Computed values

At the GGA-PBEsol level, BiCuO2 (space group P63/mmc) shows a theoretical band gap of 0.3 eV. According to r²SCAN, TlZnDy (space group P63/mmc) has an electrons per atom (filled shells, Dy 5d) of 2.3, a band centre from the Fermi level (filled shells, Dy 5d) of -2.14 eV, an electrons per atom (filled shells, Zn 3d) of 9.9, a band centre from the Fermi level (filled shells, Zn 3d) of -7.54 eV, an electrons per atom (filled shells, Tl 6s) of 1.4 and a band centre from the Fermi level (filled shells, Tl 6s) of -7.38 eV. At the r²SCAN+rVV10 level, a (001)-oriented Sn2TlBr5 surface (space group I4/mcm) (top layer half a plane of Tl, then 2 Br, from the bulk band edges) shows a surface ionization energy of 5.9 eV. According to r²SCAN, ZrCa3O5 (space group P21/c) has a volume of 13 Å³/atom. According to HSE06 + SOC, a Si1−xGex (x = 0.875)/ZnxMg1−xS (x = 0.0625) heterostructure, pseudomorphic on Ge(110) has a hole barrier from the first layer into the second of 3.142 eV, a theoretical first layer's gap of 0.767 eV and a theoretical second layer's gap of 4.373 eV. According to HSE06+BSE, chromium thiochloride (space group P3m1) has a binding energy of the lowest direct exciton of 1.103 eV and an energy of the lowest bright exciton of 2.364 eV. At the r²SCAN+rVV10 level, RaAgBr3 (space group C2/m) shows a distance to the next valence band of 0.17 eV. At the r²SCAN with HSE06 band edges level, oxygen substituting for phosphorus in PtSi3P2 (space group P1) (site 1a at 0.94 0.56 0.6, in the growth that favours it most) shows a formation energy with Fermi level at valence band top (charge +1) of 1.94 eV, a formation energy with Fermi level at valence band top (charge 0) of 2.52 eV, a formation energy with Fermi level at valence band top (charge -1) of 3.45 eV and a formation energy with Fermi level at valence band top (charge -2) of 4.93 eV. According to r²SCAN, gamma-CuTi-type AgZr has a bulk modulus of 115 GPa. According to r²SCAN+U, Ba3NpF10 (space group Cmcm) has a sizes of spin moments (with spin-orbit coupling, Np) of 2.46 μB and a net spin moment (with spin-orbit coupling) of 2.87 μB per formula unit. According to r²SCAN+rVV10, C2/c LaNbO4(010) with a C2/m Ni3Sn4(20-1) overlayer has a shortest distance across of 2.00 Å and an interface dipole of 0.88 eV. At the r²SCAN+rVV10 level, Y2CBr2 (space group R-3m) shows a quadrupole coupling size (Br) of 32.9 MHz and a highest NQR line (Br) of 16.5 MHz.